Q: What does r²SCAN give for CrNi5Rh2 (I4/mmm, tetragonal)?
A: The hull distance is 106 meV atom⁻¹, the cohesive energy is 4.66 eV/atom, the density of states at the Fermi energy is 1.05 per eV per atom, the Sommerfeld constant without mass enhancement is 19.68 mJ/(mol K²) and the crystal density is 9.75 g/cm³.